GGA-PBEsol gives tetragonal Fe-Pd-Pt compound FePdPt2 (P4/mmm, tetragonal) (uniaxially strained by +1.5% along [110], zero transverse strain) a magnetization M of 1.1 μB/atom.